DFT results

MACE-MPA-0 (machine-learned potential) gives Ge1 Nb1 Zr1 (I4/mmm, tetragonal) a cell volume of 225.9 Å³, a number of atoms in the cell of 12 and a volume per atom of 18.83 Å³. PET-OMAD-S (machine-learned potential) gives Cr3Ir (Pm-3n) a unit-cell volume of 96.78 Å³, a number of atoms in the cell of 8 and a volume per atom of 12.10 Å³.